AgPd$_2$Sr$_2$ (No. 127) by DFT-r2SCAN -> theoretical bandgap 0.00 eV
Ba3In2O5F2 (I4/mmm) by DFT-r2SCAN -> electric field gradient V$_{zz}$ at In 9.91 ×10²¹ V/m², η$_Q$(In) 0.00, magnitude of the In quadrupole coupling constant 185 MHz, highest-frequency In NQR line 30.8 MHz, electric field gradient V$_{zz}$ at F 0.66 ×10²¹ V/m², η$_Q$(F) 0.00
BiInPd$_2$Zr$_2$ (No. 122) by HSE06+SOC -> S$_{undoped}$(300 K) with DOS scattering -488 μV/K, S$_{undoped}$(600 K) with DOS scattering -292 μV/K, S$_{undoped}$(900 K) with DOS scattering -234 μV/K
C$_3$Nb$_2$Zr (No. 164) by DFT-r2SCAN -> resistivity ρ at 300 K 27.7 micro-ohm cm
Ba$_4$O$_6$Sn (No. 167) by DFT-HSE06 -> theoretical direct band gap 4.13 eV, theoretical E$_g$^SOC 4.12 eV
germanium dioxide (No. 33), at T = 600 K by DFT-r2SCAN -> 50% thermal conductivity accumulation frequency at 100 nm grain size 73 1/cm, 90% thermal conductivity accumulation frequency at 100 nm grain size 218 1/cm
Ba$_8$Pt$_3$Rh (No. 166) by DFT-HSE06 -> N(E) within ~0.4 eV of E$_F$ 0.502 states/eV per atom
rubidium fluorosulfite (No. 11) by an optimally tuned hybrid with spin-orbit coupling -> theoretical bandgap 8.10 eV
Br$_3$EuSbYb$_2$ (No. 123) by r2SCAN+rVV10 -> average QTAIM atomic volume of Eu 20.8 Å3, average QTAIM atomic volume of Yb 18.4 Å3, average QTAIM atomic volume of Sb 45.9 Å3, average QTAIM atomic volume of Br 39.7 Å3
GeSc$_2$ (No. 62) by DFT-r2SCAN -> g(E$_F$) 0.42 per eV per atom
Bi$_{12}$FeO$_{20}$ (No. 23), at T = 300 K by r2SCAN+U -> lattice thermal conductivity κ$_L$ of an individual 100 nm crystallite along the a axis 0.79 W m-1 K-1, phonon thermal conductivity in the b direction inside one 100 nm grain 0.83 W m-1 K-1, c-axis lattice thermal conductivity of a single 100 nm grain 0.87 W m-1 K-1
CoF$_4$Na (No. 14) by r2SCAN+U shifted to the HSE06 gap -> refractive index for 589 nm light polarised parallel to the c-axis 1.52, refractive index for 589 nm light polarised parallel to the b-axis 1.53, n(589 nm) for E ⊥ bc 1.62